Calculated properties

Crystal & Space group & System & Functional & Remark & Result \\
\hline
intermetallic FeCo$_{3}$Au$_{3}$ & Cm & +3% strain along the [100] axis, no transverse cell relaxation & DFT (PBEsol) & - & average nearest-neighbor distance 2.518 Å; shortest Au–neighbor distance in the first coordination shell 2.643 Å; maximum first-shell Au–neighbour separation r$_{max}$ 2.946 Å \\
LiRhS2 & P-3m1 & +1.5% shear strain between [0001] and [1-100] & DFT (r2SCAN) & - & average nearest-neighbor distance 2.445 Å; shortest Rh–neighbor distance in the first coordination shell 2.390 Å; maximum first-shell Rh–neighbour separation r$_{max}$ 2.395 Å \\
V5Ge3 & P63/mcm & +3% biaxial strain in the (0001) plane, other dimensions held & DFT (r2SCAN) & doubtful & average nearest-neighbor distance 2.526 Å; shortest Ge–neighbor distance in the first coordination shell 2.544 Å; maximum first-shell Ge–neighbour separation r$_{max}$ 3.006 Å \\
Cs$_{6}$OSe$_{2}$ & P$\bar{3}$m1 & at the lattice parameters of Cs$_{6}$OPo$_{2}$ & DFT (r2SCAN) & - & average nearest-neighbor distance 3.087 Å; average of the 12 shortest interatomic distances from the Se site 4.131 Å \\
intermetallic Ag$_{3}$Cu$_{4}$ & I4/mmm & -3% biaxial strain in (001), no Poisson relaxation & DFT (r2SCAN) & - & average nearest-neighbor distance 2.540 Å; shortest Ag–neighbor distance in the first coordination shell 2.639 Å; maximum first-shell Ag–neighbour separation r$_{max}$ 3.158 Å \\
(110)-oriented intermetallic In$_{6}$Ga$_{2}$Bi surface & C2/m & thickness t = 8.5 Å & DFT (PBEsol) & - & average nearest-neighbor distance 2.874 Å; slab thickness d between the centres of the outermost atoms 6.081 Å; minimum interatomic distance 2.643 Å \\
La$_{3}$YSc$_{4}$Sb$_{4}$ (lanthanum yttrium scandium antimonide) & I4mm & under +1.8% shear between [001] and [100] & DFT (r2SCAN) & - & average nearest-neighbor distance 3.119 Å; shortest Sc–neighbor distance in the first coordination shell 3.043 Å; maximum first-shell Sc–neighbour separation r$_{max}$ 3.167 Å \\
(101)-oriented intermetallic Ta$_{4}$NbW$_{5}$ surface & P4/mmm & thickness t = 9.4 Å & DFT (r2SCAN) & - & average nearest-neighbor distance 2.693 Å; slab thickness d between the centres of the outermost atoms 8.576 Å; minimum interatomic distance 2.568 Å \\
AlGeSb & P-3m1 & on the lattice of GaGeSb & DFT (r2SCAN) & - & average nearest-neighbor distance 2.574 Å; average of the 4 shortest interatomic distances from the Al site 2.609 Å \\
ZrGaSe (zirconium gallium selenide) & P4/nmm & (100) slab, thickness t = 9.1 Å & DFT (r2SCAN) & - & average nearest-neighbor distance 2.655 Å; slab thickness d between the centres of the outermost atoms 7.751 Å; minimum interatomic distance 2.534 Å \\
MnSn & P213 & on the lattice of MnGe & DFT (r2SCAN) & - & average nearest-neighbor distance 2.493 Å; average of the 13 shortest interatomic distances from the Sn site 2.756 Å \\
intermetallic CoAg$_{4}$Al$_{3}$ & Pm & at the lattice parameters of CoAg$_{4}$Cu$_{3}$ & DFT (PBEsol) & - & average nearest-neighbor distance 2.553 Å; average of the 12 shortest interatomic distances from the Al site 2.697 Å \\
(100)-oriented intermetallic Fe$_{7}$Co surface & I4/mmm & thickness t = 4.0 Å & DFT (r2SCAN) & - & average nearest-neighbor distance 2.393 Å; slab thickness d between the centres of the outermost atoms 2.280 Å; minimum interatomic distance 2.322 Å \\
Zr$_{3}$TaC$_{2}$N$_{2}$ & R$\bar{3}$m & +3% biaxial strain in (0001), no Poisson relaxation & DFT (r2SCAN) & - & average nearest-neighbor distance 2.318 Å; shortest C–neighbor distance in the first coordination shell 2.301 Å; maximum first-shell C–neighbour separation r$_{max}$ 2.335 Å \\
α-GeTe & R3m & -2.4% biaxial strain in the (10-10) plane, other dimensions held & DFT (r2SCAN) & - & average nearest-neighbor distance 2.789 Å; shortest Ge–neighbor distance in the first coordination shell 2.789 Å; maximum first-shell Ge–neighbour separation r$_{max}$ 3.226 Å \\
(100)-oriented intermetallic La$_{2}$Rh$_{2}$Bi surface & P4/mbm & thickness t = 11.5 Å & DFT (PBEsol) & - & average nearest-neighbor distance 2.816 Å; slab thickness d between the centres of the outermost atoms 10.16 Å; minimum interatomic distance 2.701 Å \\
(010)-oriented double perovskite LiLa$_{2}$NbO$_{6}$ surface & - & thickness t = 5.8 Å & hybrid DFT (HSE06) & - & average nearest-neighbor distance 1.986 Å; slab thickness d between the centres of the outermost atoms 5.138 Å; minimum interatomic distance 1.859 Å \\
rock-salt ZrN & Fm-3m & (001) surface, 9.1 Å film & DFT (r2SCAN) & - & average nearest-neighbor distance 2.223 Å; slab thickness d between the centres of the outermost atoms 6.951 Å; minimum interatomic distance 2.151 Å \\
(010)-oriented AgSbS$_{2}$ surface & Pnma & thickness t = 9.6 Å & hybrid DFT (HSE06) & - & average nearest-neighbor distance 2.428 Å; slab thickness d between the centres of the outermost atoms 8.283 Å; minimum interatomic distance 2.359 Å \\
AgC$_{2}$N$_{3}$ & Cmcm & +2% strain along the [001] axis, no transverse cell relaxation & DFT (r2SCAN) & - & average nearest-neighbor distance 1.331 Å; shortest Ag–neighbor distance in the first coordination shell 2.042 Å; maximum first-shell Ag–neighbour separation r$_{max}$ 2.042 Å \\
Cu$_{3}$TaS$_{3}$Te & R3m & under +2.25% shear between [0001] and [1$\bar{1}$00] & hybrid DFT (HSE06) & - & average nearest-neighbor distance 2.358 Å; shortest Cu–neighbor distance in the first coordination shell 2.343 Å; maximum first-shell Cu–neighbour separation r$_{max}$ 2.880 Å \\
Li$_{2}$SnGeS$_{4}$ & Cm & -1.5% biaxial strain in (100), no Poisson relaxation & hybrid DFT (HSE06) & - & average nearest-neighbor distance 2.318 Å; shortest Li–neighbor distance in the first coordination shell 2.434 Å; maximum first-shell Li–neighbour separation r$_{max}$ 2.458 Å \\
Ga$_{2}$SbAs & P$\bar{6}$m2 & at the lattice parameters of Al$_{2}$SbAs & DFT (r2SCAN) & - & average nearest-neighbor distance 2.688 Å; Ga-site bond distance averaged over the first neighbor shell 2.775 Å \\
(100)-oriented CdZn$_{4}$S$_{4}$Se surface & I$\bar{4}$m2 & thickness t = 7.8 Å & hybrid DFT (HSE06) & - & average nearest-neighbor distance 2.331 Å; slab thickness d between the centres of the outermost atoms 6.446 Å; minimum interatomic distance 2.283 Å \\
CsScO$_{2}$ (cesium scandium oxide) & P4/nmm & at the lattice parameters of RbScO$_{2}$ & DFT (r2SCAN) & - & average nearest-neighbor distance 2.182 Å; average of the 5 shortest interatomic distances from the Cs site 2.931 Å \\
Sn2SiGe2 & C2/m & (010) surface, 3.8 Å film & DFT (r2SCAN) & - & average nearest-neighbor distance 2.580 Å; slab thickness d between the centres of the outermost atoms 1.938 Å; minimum interatomic distance 2.461 Å \\
Ir$_{6}$Al$_{2}$B (iridium aluminum boride) & - & slab cut parallel to the (111) plane, approximately 9 Å thick, indexed in the ordered unit cell, with Cd on the outermost Al sites & DFT (PBEsol) & - & average nearest-neighbor distance 2.195 Å; thickness between the outermost atoms 7.585 Å; nearest-neighbour separation between a substitutional atom and the host film 2.812 Å \\
TaAsSe & Immm & at the lattice parameters of TaAsTe & DFT (r2SCAN) & - & average nearest-neighbor distance 2.718 Å; average of the 4 shortest interatomic distances from the Se site 2.877 Å \\
Mg2IrSi2 & P4/mbm & (100) surface, 15.5 Å film & DFT (r2SCAN) & - & average nearest-neighbor distance 2.482 Å; slab thickness d between the centres of the outermost atoms 14.36 Å; minimum interatomic distance 2.305 Å \\
In3BP4 & Pmm2 & on the lattice of Ga3BP4 & hybrid DFT (HSE06) & - & average nearest-neighbor distance 2.148 Å; average of the 4 shortest interatomic distances from the In site 2.390 Å \\
RbYbSe$_{2}$ (rubidium ytterbium selenide) & P6$_{3}$/mmc & at the lattice parameters of KYbSe$_{2}$ & DFT (PBEsol) & - & average nearest-neighbor distance 2.914 Å; average of the 6 shortest interatomic distances from the Rb site 3.278 Å \\
(101)-oriented intermetallic La$_{4}$Sc surface & I4/mmm & thickness t = 7.2 Å & DFT (r2SCAN) & - & average nearest-neighbor distance 3.384 Å; slab thickness d between the centres of the outermost atoms 6.457 Å; minimum interatomic distance 3.184 Å \\